DFT results

Q: What does hybrid DFT (HSE06) give for the F_O-F_O associate in cubic yttrium sesquioxide in Ia-3?
A: The binding energy (positive if they attract) (F_O(+1) + F_O(+1) → F_O–F_O(+2)) is -0.28 eV, the binding energy (positive if they attract) (F_O(0) + F_O(0) → F_O–F_O(0)) is 0.49 eV, the binding energy (positive if they attract) (F_O(-1) + F_O(0) → F_O–F_O(-1)) is 0.36 eV and the binding energy (positive if they attract) (F_O(-1) + F_O(-1) → F_O–F_O(-2)) is -0.14 eV.

Q: What does r²SCAN+rVV10 give for Sr2PbBiP in P2_1/m?
A: The electron effective mass is 0.17 m_e.